{"formula": "Sn₈PtCu", "sg": "C222, no. 21", "xc": "DFT (LDA)", "cell volume [Å³]": 458.8, "number of atoms in the cell": 20}
{"formula": "SrLiBO₃", "sg": "P2₁/c, no. 14", "xc": "BLYP", "cell volume [Å³]": 299.8, "number of atoms in the cell": 24, "volume per atom [Å³]": 12.49}
{"formula": "BaPtSi3", "sg": "I4mm", "xc": "PET-OMAD-S (machine-learned potential)", "cell volume [Å³]": 192.5, "number of atoms in the cell": 10}
{"formula": "CuPd₂Zr", "sg": "I4/mmm, no. 139", "xc": "PET-MAD-S 1.6 (machine-learned potential)", "cell volume [Å³]": 123.4, "number of formula units Z": 2}
{"formula": "Bi₂Se₃", "sg": "Pnma, no. 62", "xc": "PET-OMat-S (machine-learned potential)", "cell volume [Å³]": 606.4, "number of atoms in the cell": 20, "volume per atom [Å³]": 30.32}
{"formula": "Hg₂Ag₂LaMg", "sg": "P3̄m1, no. 164", "xc": "PET-MAD-S 1.6 (machine-learned potential)", "cell volume [Å³]": 137.4, "number of atoms in the cell": 6}
{"formula": "Al₂In₃As₄Sb", "sg": "R3m, no. 160", "xc": "PET-OMat-S (machine-learned potential)", "cell volume (hexagonal axes) [Å³]": 850.1, "number of formula units Z": 3, "volume per atom [Å³]": 28.34}
{"formula": "Li2GaMnSe4", "sg": "P2/m", "xc": "PET-OMat-S (machine-learned potential)", "cell volume (8 atoms) [Å³]": 154.7}
{"formula": "InGdBa₂Se₅", "sg": "Cmc2₁, no. 36", "xc": "AM05", "cell volume [Å³]": 1068, "number of formula units Z": 4, "volume per atom [Å³]": 29.66}
{"formula": "m-HfO₂", "xc": "PBE0", "cell volume (Z = 4) [Å³]": 138.7}
{"formula": "InKSe₂", "sg": "P3̄m1, no. 164", "xc": "vdW-DF3-opt1", "cell volume (Z = 1) [Å³]": 106.4}
{"formula": "CrAgK₂Cl₆", "sg": "P3̄m1, no. 164", "xc": "r2SCAN+U", "cell volume [Å³]": 275.3, "number of atoms in the cell": 10, "volume per atom [Å³]": 27.53}